Calculations on LiAlB2O5 (C2/c) with r²SCAN yield a magnetic moment per formula unit of 0.00 μB.

Calculations on trigonal manganese monotelluride (MnTe) (P-3m1) with r²SCAN yield a magnetic moment per formula unit of 0.00 μB.

With r²SCAN+rVV10, we obtain for orthorhombic VBi (Pmma) a magnetic moment per formula unit of 0.07 μB.

Calculations on Li3TeSe3Cl (R3m) with r²SCAN+rVV10 yield a magnetic moment per formula unit of 0.00 μB.

With optB88-vdW+U, we obtain for rhombohedral GdCuO2 (R-3m) (remark: other calculations of this phase find no net moment) a magnetic moment per formula unit of 7.0 μB.

With r²SCAN, we obtain for defect chalcopyrite cadmium selenogallate a magnetic moment per formula unit of 0.00 μB.

Calculations on Sc2TiTa2S (P4/nmm) with GGA-PBEsol yield a magnetic moment per formula unit of 0.00 μB.

With r²SCAN, we obtain for Cs3Er2Sb3 (Pmmn) (remark: 4f moments left out) a magnetic moment per formula unit of 0.00 μB.

Calculations on PdSc2O4 (Cmce) with r²SCAN yield a magnetic moment per formula unit of 0.00 μB.

With optB86b-vdW, we obtain for trigonal NaTaNbSe4 (P3m1) a magnetic moment per formula unit of 0.00 μB.

Calculations on orthorhombic SrZr2NbN5 (Cmcm) with r²SCAN yield a magnetic moment per formula unit of 0.00 μB.

With r²SCAN+rVV10, we obtain for monoclinic CdSbS2Br (C2/m) a magnetic moment per formula unit of 0.00 μB.

With HSE06, we obtain for wurtzite CdSe (P63mc) a magnetic moment per formula unit of 0.00 μB.

Calculations on orthorhombic PaBr3Cl (Cmcm) with r²SCAN+rVV10 yield a magnetic moment per formula unit of 0.00 μB.

Calculations on orthorhombic HgPdO3 (Cmmm) with r²SCAN yield a magnetic moment per formula unit of 0.00 μB.

Calculations on monoclinic Li2ZrS3 (C2/m) with r²SCAN+D3 yield a magnetic moment per formula unit of 0.00 μB.